{"formula": "ZnPdSc₂", "sg": "No. 123", "xc": "r2SCAN meta-GGA", "unit cell volume (Z = 1) [Å³]": 72.58}
{"formula": "Hf₄BN₃", "sg": "No. 221", "xc": "r2SCAN meta-GGA", "unit cell volume (Z = 1) [Å³]": 96.10}
{"formula": "ZnPtBa", "sg": "No. 62", "xc": "r²SCAN+rVV10", "unit cell volume [Å³]": 281.6, "number of formula units Z": 4, "volume per atom [Å³]": 23.47}
{"formula": "RbKBr2", "sg": "P4/mmm", "xc": "r2SCAN meta-GGA", "unit cell volume [Å³]": 133.2, "number of atoms in the cell": 4}
{"formula": "antifluorite Mg2Ge", "sg": "Fm-3m", "xc": "revPBE+D3", "unit cell volume [Å³]": 248.0, "number of formula units Z": 4}
{"formula": "tetragonal BaO2", "sg": "I4/mmm", "xc": "MACE-MPA-0 (machine-learned potential)", "unit cell volume (6 atoms) [Å³]": 104.4, "volume per atom [Å³]": 17.41}
{"formula": "picotpaulite (Fe₂TlS₃)", "xc": "DFT (PBE)", "unit cell volume [Å³]": 534.7, "number of formula units Z": 4}
{"formula": "jalpaite CuAg₃S₂", "xc": "DFT (PBEsol)", "unit cell volume [Å³]": 820.8, "number of atoms in the cell": 48}
{"formula": "Fe₅Ta₃", "sg": "No. 65", "xc": "DFT (PBEsol)", "unit cell volume [Å³]": 206.2, "number of formula units Z": 2}
{"formula": "Sc2In2AlN5", "sg": "R-3m", "xc": "MACE-MPA-0 (machine-learned potential)", "unit cell volume (hexagonal axes, 30 atoms) [Å³]": 343.6}
{"formula": "MgPd2Al", "sg": "Fm-3m", "xc": "PET-OMat-S (machine-learned potential)", "unit cell volume (Z = 4) [Å³]": 243.7, "volume per atom [Å³]": 15.23}
{"formula": "Ca2ZnCdAsP", "sg": "Pm", "xc": "r2SCAN meta-GGA", "unit cell volume [Å³]": 282.9, "number of formula units Z": 2}
{"formula": "In₃Al₅P₂As₂Sb₄", "sg": "No. 8", "xc": "PET-OMAD-S (machine-learned potential)", "unit cell volume [Å³]": 861.5, "number of formula units Z": 2, "volume per atom [Å³]": 26.92}
{"formula": "Zn₃SbBr₃", "sg": "No. 6", "xc": "r²SCAN+rVV10", "unit cell volume [Å³]": 207.9, "number of atoms in the cell": 7, "volume per atom [Å³]": 29.70}
{"formula": "Ru₄Sr₃O₁₂", "sg": "No. 139", "xc": "r2SCAN meta-GGA", "unit cell volume (Z = 2) [Å³]": 469.7}
{"formula": "Cu₂OF₂", "sg": "No. 70", "xc": "HSE06 hybrid DFT", "unit cell volume (40 atoms) [Å³]": 623.6, "volume per atom [Å³]": 15.59}